orthorhombic La<sub>4</sub>RuSn<sub>3</sub> (Pmm2, No. 25) | DFT-r2SCAN | field gradient Vzz (Ru): -15.0 ×10²¹ V/m² | field gradient's asymmetry (Ru): 0.64 | quadrupole coupling size (Ru): 167 MHz | highest NQR line (Ru): 46.9 MHz